Computed values

ScAlCO in P6_3mc, hexagonal was studied in r²SCAN, where its density equals 3.58 g cm⁻³, its energy relative to competing phases equals -36 meV per atom and its cohesive energy equals 6.45 eV per atom.
Co2AgCu in P4mm, tetragonal was studied in GGA-PBEsol, where its density equals 9.792 g cm⁻³, its mean nearest-neighbour distance equals 2.457 angstrom, its a-axis length equals 2.636 angstrom, its cell parameter along the c axis equals 7.059 angstrom and its mean Ag-site bond distance (CN = 12) equals 2.693 angstrom.
Mn9Cu3Ga4 in P4/mmm was studied in r²SCAN, where its density equals 7.14 g cm⁻³, its energy relative to competing phases equals 41 meV per atom, its cohesive energy equals 3.40 eV per atom and its total density of states (TDOS) at EF equals 0.30 per eV per atom.
SrMn2Ge in Pna2_1, orthorhombic was studied in r²SCAN, where its density equals 5.08 g cm⁻³, its energy relative to competing phases equals 259 meV per atom, its cohesive energy equals 3.20 eV per atom and its total density of states (TDOS) at EF equals 0.30 per eV per atom.
Sr2LaGaS5 in Pnma, orthorhombic was studied in r²SCAN, where its density equals 4.06 g cm⁻³, its energy relative to competing phases equals 56 meV per atom and its cohesive energy equals 4.80 eV per atom.
CaLa2IrO6 in P-1, triclinic was studied in r²SCAN, where its density equals 6.69 g cm⁻³, its energy relative to competing phases equals 52 meV per atom and its cohesive energy equals 6.17 eV per atom.
Within r²SCAN, Zn2GaPN4 in Pm, monoclinic is found to have a density of 5.60 g cm⁻³, an energy relative to competing phases of 16 meV per atom and a cohesive energy of 4.13 eV per atom.
Rh4CoSi2 in R-3m, rhombohedral was studied in r²SCAN, where its density equals 9.318 g cm⁻³, its mean nearest-neighbour distance equals 2.441 angstrom, its a-axis length equals 4.053 angstrom, its cell parameter along the c axis equals 19.80 angstrom and its mean Co-site bond distance (CN = 8) equals 2.498 angstrom.
Mg4CuIn in I422, tetragonal was studied in r²SCAN, where its density equals 3.69 g cm⁻³, its energy relative to competing phases equals 70 meV per atom, its cohesive energy equals 2.23 eV per atom and its total density of states (TDOS) at EF equals 0.39 per eV per atom.
Within r²SCAN, TiNbZn in C2/m, monoclinic is found to have a density of 6.96 g cm⁻³.
Within r²SCAN, ZrPtSi2 in R-3m, rhombohedral is found to have a density of 8.658 g cm⁻³, a mean nearest-neighbour distance of 2.529 angstrom, an a-axis length of 3.975 angstrom, a cell parameter along the c axis of 14.40 angstrom and a mean Pt-site bond distance (CN = 6) of 2.451 angstrom.
Within r²SCAN, LaSc3InN5 in P4mm, tetragonal is found to have a density of 5.19 g cm⁻³, an energy relative to competing phases of 344 meV per atom, a cohesive energy of 5.53 eV per atom and a total density of states (TDOS) at EF of 0.05 per eV per atom.
Pb4Sn2S2Te3Se in Cm was studied in GGA-PBEsol, where its density equals 7.569 g cm⁻³, its mean nearest-neighbour distance equals 2.989 angstrom, its a-axis length equals 22.57 angstrom, its unit-cell parameter b equals 4.347 angstrom, its cell parameter along the c axis equals 7.554 angstrom and its lattice parameter β (conventional cell) equals 109.5 deg.
Within r²SCAN, La4PdIrSn8 in Cm is found to have a density of 7.834 g cm⁻³, a mean nearest-neighbour distance of 2.879 angstrom, an a-axis length of 9.183 angstrom, a unit-cell parameter b of 9.146 angstrom, a cell parameter along the c axis of 9.391 angstrom and a lattice parameter β (conventional cell) of 104.2 deg.
a-Hf0.53Ba0.35Zr0.12O1.65 was studied in r2SCAN+rVV10 (remark: a learned potential made the glass), where its density equals 7.14 g cm⁻³.
SrCuScF6 in P2_1, monoclinic was studied in r²SCAN, where its density equals 4.19 g cm⁻³, its energy relative to competing phases equals 100 meV per atom and its cohesive energy equals 5.19 eV per atom.
When LuVO4 (I41/amd) is measured, the density is 6.266 g/cm³ (zircon-type, single crystal, 296 K, X-ray density, single-crystal X-ray diffraction). zircon-type LuVO4 in I41/amd was studied in r²SCAN, where its density equals 6.29 g cm⁻³, its energy relative to competing phases equals -196 meV per atom and its cohesive energy equals 6.64 eV per atom.
Li4AuI2Cl in P2/m was studied in r²SCAN, where its density equals 4.713 g cm⁻³, its mean nearest-neighbour distance equals 2.760 angstrom, its a-axis length equals 6.810 angstrom, its unit-cell parameter b equals 4.019 angstrom, its cell parameter along the c axis equals 7.050 angstrom and its lattice parameter β (conventional cell) equals 110.2 deg.
Within r²SCAN, Ba5Pt2Sn in I4/mcm, tetragonal is found to have a density of 6.695 g cm⁻³, a mean nearest-neighbour distance of 3.269 angstrom, an a-axis length of 8.608 angstrom, a cell parameter along the c axis of 16.01 angstrom and a mean first-shell distance ⟨R⟩ for the Ba site of 3.552 angstrom.
In the lab, YAs (Fm-3m) shows a density of 5.59 g/cm³ (cubic) and a cohesive energy of 1043 kJ/mol (heats of formation). rocksalt yttrium monoarsenide in Fm-3m, cubic was studied in r²SCAN, where its density equals 5.51 g cm⁻³, its energy relative to competing phases equals -292 meV per atom, its cohesive energy equals 5.31 eV per atom and its total density of states (TDOS) at EF equals 0.08 per eV per atom.
Within r²SCAN, HfCuGe2 in P4/nmm, tetragonal is found to have a density of 9.99 g cm⁻³, an energy relative to competing phases of -5 meV per atom, a cohesive energy of 4.94 eV per atom and a total density of states (TDOS) at EF of 0.36 per eV per atom.
Within GGA-PBEsol, CsCl-type TiBe is found to have a density of 3.85 g cm⁻³, an energy relative to competing phases of -1 meV per atom and a total density of states (TDOS) at EF of 0.22 per eV per atom.
Pd4SnBi in F-43m was studied in r²SCAN, where its density equals 11.31 g cm⁻³, its mean nearest-neighbour distance equals 2.848 angstrom, its a-axis length equals 7.620 angstrom and its mean Pd-site bond distance (CN = 6) equals 2.694 angstrom.
Al4InNAs4 in Imm2, orthorhombic was studied in r²SCAN, where its density equals 4.261 g cm⁻³, its mean nearest-neighbour distance equals 2.258 angstrom, its a-axis length equals 3.935 angstrom, its unit-cell parameter b equals 19.41 angstrom, its cell parameter along the c axis equals 5.475 angstrom and its nearest-neighbor distance averaged over In atoms equals 2.321 angstrom.